Computed values

Formula	Space group	Method	Remark	Result	observed
Sn2VCl6	P21/c	r2SCAN+U+rVV10	-	energy above the ground-state hull 1 meV atom⁻¹; density 3.54 g/cc; formation energy per atom including spin-orbit coupling -1.296 eV/atom	-
Cl6 Cs2 Rb1 V1	Fm-3m	r2SCAN+U+rVV10	-	energy above the ground-state hull 15 meV atom⁻¹; density 3.21 g/cc	-
Br1 Cl1 In1 K1	P4mm	r2SCAN+rVV10	-	energy above the ground-state hull 56 meV atom⁻¹; atomisation energy per atom 3.06 eV/atom; density 3.38 g/cc	-
Ac1 Cs1 Se3 Zn1	Cmcm	r2SCAN+rVV10	-	energy above the ground-state hull 22 meV atom⁻¹; atomisation energy per atom 4.06 eV/atom; density 5.41 g/cc; formation energy per atom including spin-orbit coupling -1.660 eV/atom	-
Mn1 Rb2 Se4 Zr1	Fddd	r2SCAN+rVV10	-	energy above the ground-state hull 78 meV atom⁻¹; atomisation energy per atom 4.10 eV/atom; density 3.95 g/cc	-
Li2 Rb2 Se4 Th1	C2/m	r2SCAN+rVV10	-	energy above the ground-state hull 0.0 meV atom⁻¹; atomisation energy per atom 4.16 eV/atom; density 4.80 g/cc; formation energy per atom including spin-orbit coupling -1.706 eV/atom	-
Li2PaRuO6	R-3	r²SCAN	-	energy above the ground-state hull 47 meV atom⁻¹; atomisation energy per atom 5.69 eV/atom; density 6.42 g/cc; formation energy per atom including spin-orbit coupling -2.421 eV/atom	-
Ag1 As3 H2 O9	P-1	r²SCAN	-	energy above the ground-state hull 0.0 meV atom⁻¹; atomisation energy per atom 3.90 eV/atom; density 4.46 g/cc	-
C15H18O4S	P-1	r2SCAN+rVV10	-	energy above the ground-state hull 213 meV atom⁻¹; atomisation energy per atom 4.74 eV/atom; density 1.49 g/cc	-
P1 S4 Y1	C2/m	r2SCAN+rVV10	-	energy above the ground-state hull 85 meV atom⁻¹; atomisation energy per atom 4.52 eV/atom; density 2.77 g/cc	-
ordered SrTe0.25Se0.75	P2/c	r2SCAN+rVV10	-	energy above the ground-state hull 17 meV atom⁻¹; atomisation energy per atom 4.58 eV/atom; density 4.63 g/cc; formation energy per atom including spin-orbit coupling -2.281 eV/atom	-
Br7 Mn3 S1	P3	r2SCAN+U+rVV10	-	energy above the ground-state hull 180 meV atom⁻¹; density 4.45 g/cc	-
Cs2 Er2 Hf1 Te6	C2/m	r2SCAN+rVV10	4f levels left out	energy above the ground-state hull 8 meV atom⁻¹; density 5.94 g/cc; formation energy per atom including spin-orbit coupling -1.439 eV/atom	-
Cu1 La4 Li1 O8	Cmmm	r²SCAN	-	energy above the ground-state hull 0.0 meV atom⁻¹; atomisation energy per atom 6.17 eV/atom; density 6.85 g/cc	-
As2 Be1 K2 Rb2	R-3m	r2SCAN+rVV10	-	energy above the ground-state hull 2 meV atom⁻¹; atomisation energy per atom 2.47 eV/atom; density 2.70 g/cc	-
Pd2P2O7	C2/c	r²SCAN	-	energy above the ground-state hull 0.0 meV atom⁻¹; atomisation energy per atom 4.81 eV/atom; density 4.61 g/cc	-
Ca2SiO4	P21/m	r²SCAN	-	energy above the ground-state hull 77 meV atom⁻¹; atomisation energy per atom 6.14 eV/atom; density 3.15 g/cc	Ca2SiO4 (phase not stated): density = 2.97 g/cm³ (293 K, approximate)
Be2 H7 Li1 Na2	P-42_1m	r²SCAN	-	energy above the ground-state hull 0.0 meV atom⁻¹; atomisation energy per atom 2.61 eV/atom; density 1.07 g/cc	-
Np(PO4)F	C2/m	r²SCAN	-	energy above the ground-state hull 0.0 meV atom⁻¹; atomisation energy per atom 6.02 eV/atom; density 5.93 g/cc; formation energy per atom including spin-orbit coupling -3.160 eV/atom	-
Ca2 Cu1 F2 O2	I4/mmm	r2SCAN+U	-	energy above the ground-state hull 13 meV atom⁻¹; density 4.08 g/cc	-
SrRhSbO6	P312	r²SCAN	-	energy above the ground-state hull 82 meV atom⁻¹; atomisation energy per atom 4.65 eV/atom; density 5.30 g/cc; formation energy per atom including spin-orbit coupling -1.662 eV/atom	-
Br6 Rb1 Sc1 Y1	P-31c	r2SCAN+rVV10	-	energy above the ground-state hull 59 meV atom⁻¹; atomisation energy per atom 3.98 eV/atom; density 3.56 g/cc	-
Cl4 Mn1 Sr1	I4_1/amd	r2SCAN+U+rVV10	-	energy above the ground-state hull 77 meV atom⁻¹; density 2.65 g/cc	-
Ce1 Cu2 Na2 S4	C2/m	r²SCAN	-	energy above the ground-state hull 1 meV atom⁻¹; atomisation energy per atom 4.15 eV/atom; density 4.03 g/cc	-
Ce1 O2 Sc1 Se1	P4mm	r²SCAN	-	energy above the ground-state hull 33 meV atom⁻¹; atomisation energy per atom 6.53 eV/atom; density 5.14 g/cc	-
Ca5 Cr3 O13	P1	r2SCAN+U	-	energy above the ground-state hull 37 meV atom⁻¹; density 3.31 g/cc	-
Cs3NbBr7	Cm	r2SCAN+rVV10	-	energy above the ground-state hull 91 meV atom⁻¹; atomisation energy per atom 3.36 eV/atom; density 4.05 g/cc	-
Ag1 Cl6 Na5	C2/m	r²SCAN	-	energy above the ground-state hull 3 meV atom⁻¹; atomisation energy per atom 3.19 eV/atom; density 2.75 g/cc	-
Se4 Si1 Sn2	Cm	r2SCAN+rVV10	-	energy above the ground-state hull 81 meV atom⁻¹; atomisation energy per atom 3.63 eV/atom; density 4.68 g/cc; formation energy per atom including spin-orbit coupling -0.402 eV/atom	-
Cl6 In2 Np1 Tl1	C2/m	r2SCAN+U	-	energy above the ground-state hull 65 meV atom⁻¹; density 4.22 g/cc	-
RbCoMnCl6	P1	r2SCAN+U+rVV10	-	energy above the ground-state hull 55 meV atom⁻¹; density 2.76 g/cc	-
Am1 P2 S7 Tl2	C2/m	r2SCAN+rVV10	-	energy above the ground-state hull 0.0 meV atom⁻¹; atomisation energy per atom 3.79 eV/atom; density 5.25 g/cc; formation energy per atom including spin-orbit coupling -0.771 eV/atom	-